Simulation summary

Q: What does PBE+D3 give for Li$_{2}$BaSrB$_{6}$S$_{12}$ (P1, #1)?
A: The unit-cell volume is 468.5 Å³ and the number of formula units Z is 1.

Task: estimate the SevenNet-0 (machine-learned potential) result for CdInGaO4 (Imma).
Answer: unit-cell volume 369.7 Å³, number of formula units Z 4 and volume per atom 13.20 Å³

Task: estimate the HSE06+D3 result for C$_{5}$FeO$_{5}$ (C2/c, #15).
Answer: unit-cell volume (44 atoms) 699.7 Å³

Q: What does optB88-vdW give for HfTi$_{2}$C$_{3}$ (P$\bar{3}$m1, #164)?
A: The unit-cell volume (12 atoms) is 158.1 Å³.

Task: estimate the r2SCAN+rVV10 result for Cs$_{2}$AgAuO$_{2}$ (Fmmm, #69).
Answer: unit-cell volume 1255 Å³ and number of formula units Z 8

Q: What does revPBE+U give for Ti$_{2}$Ni$_{2}$InP (R3m, #160)?
A: The unit-cell volume (hexagonal axes) is 279.8 Å³ and the number of formula units Z is 3.

Task: estimate the r2SCAN+rVV10 result for HgTa2O6 (P-31m).
Answer: unit-cell volume (Z = 1) 116.5 Å³ and volume per atom 12.94 Å³

Q: What does r2SCAN give for TaNbReB (Cmcm, #63)?
A: The unit-cell volume is 220.0 Å³ and the number of atoms in the cell is 16.

Task: estimate the PBEsol result for EuIn2O4I (P4/mmm).
Answer: unit-cell volume 136.1 Å³ and number of formula units Z 1

Task: estimate the r2SCAN+rVV10 result for Ga$_{19}$P$_{7}$Se$_{13}$ (Cm, #8).
Answer: unit-cell volume 1785 Å³, number of atoms in the cell 78 and volume per atom 22.89 Å³

Q: What does HSE06 give for NBBF (NaBe$_{2}$(BO$_{3}$)F$_{2}$) (C2, #5)?
A: The unit-cell volume is 203.9 Å³ and the number of formula units Z is 2.

Q: What does HSE06 give for Mn$_{4}$FePtNi$_{4}$ (P4mm, #99)?
A: The unit-cell volume (10 atoms) is 132.2 Å³.

Q: What does rev-vdW-DF2 give for Sn$_{3}$PbO$_{4}$ (Cm, #8)?
A: The unit-cell volume (16 atoms) is 291.0 Å³.

Q: What does N12 give for Ag$_{5}$Zn$_{3}$ (P2/m, #10)?
A: The unit-cell volume is 128.1 Å³ and the number of atoms in the cell is 8.

Task: estimate the r2SCAN result for TiV$_{4}$W$_{2}$ (P1, #1).
Answer: unit-cell volume 203.0 Å³, number of atoms in the cell 14 and volume per atom 14.50 Å³

Q: What does optB88-vdW give for Ba4Au3Ge20 (Pm-3n)?
A: The unit-cell volume is 1303 Å³ and the number of atoms in the cell is 54.